Computed values

According to r2SCAN, orthorhombic GaPt14Pd in Amm2, #38 has a volume of 15.2 Å³ per atom.
In experiments on Ga2Se3 (Cc), the band gap is 1.98 eV (β, 300 K, electrical). According to HSE06, β-Ga2Se3 has a calculated least direct gap of 2.11 eV and a calculated band gap with spin-orbit coupling of 2.07 eV.
At the r2SCAN+U level, triclinic CoLi2Cs2O4 in P-1, #2 shows an electron density of states mass of 21 m_e, an effective density of conduction states at 300 K of 2.5e+21 per cm³, a distance to the next conduction band of its spin of 0.04 eV, a hole mass of 13 m_e, a hole density of states mass of 12 m_e and an effective density of valence states at 300 K of 1.1e+21 per cm³.
According to r2SCAN, Ho3CrB7 in Cmcm has a reflectance (450 nm) of 40 %, a reflectance (550 nm) of 43 %, a reflectance (633 nm) of 42 % and a reflectance (650 nm) of 43 %.
At the r2SCAN+rVV10 level, monoclinic Au2Cs2Se3 in C2/c, #15 shows a field gradient Vzz (Cs) of 3.18 ×10²¹ V/m², a field gradient's asymmetry (Cs) of 0.42, a quadrupole coupling size (Cs) of 0.263 MHz and a highest NQR line (Cs) of 0.055 MHz.
At the r2SCAN+rVV10 level, hexagonal GaNa3K6Sb4 in P6_3/mmc, #194 shows a distance to the next valence band of 0.00 eV.
According to r2SCAN+D3(BJ), tellurium-site bismuth in tetragonal Li2K2SeTe in P4mm, #99 (1/4 substitution) has a net spin moment of the cell of 1 μB and a largest spin moment on one atom of 0.364 μB.
According to r2SCAN, tetragonal BeMgSe2 in I-42d, #122 (remark: signs depend on the cell's orientation) has a piezoelectric strain coefficient (d14) of 0.9 pC/N and a piezoelectric strain coefficient (d36) of 4.7 pC/N.
At the HSE06+D3 level, rhombohedral PbLa2I2 in R-3m, #166 (biaxial ε_∥ = +0.5%, (001) plane) shows a volume of 41.1 Å³ per atom.
At the r2SCAN level, hexagonal Al2AuHf6 in P-62m, #189 shows a plasma frequency of 4.00 eV, a rms Fermi velocity of 4.39 ×10⁵ m/s, a resistivity times mean free path of 13.9 ×10⁻¹⁶ Ω m², a lowest plasma frequency of 1.80 eV, a highest plasma frequency of 6.44 eV and a resistivity times mean free path along best axis of 5.60 ×10⁻¹⁶ Ω m².
At the r2SCAN level, Ca2CuGe3 in P6/mmm shows a shear modulus of 45.2 GPa, a Young's modulus of 109 GPa, a Poisson ratio of 0.21, a density of 4.67 g/cm³, a hydrostatic bulk modulus of 58.9 GPa and a universal anisotropy index of 0.80.
According to r2SCAN, ZrPdZn2 in Pmmn has a resistivity times mean free path along worst axis of 30.0 ×10⁻¹⁶ Ω m².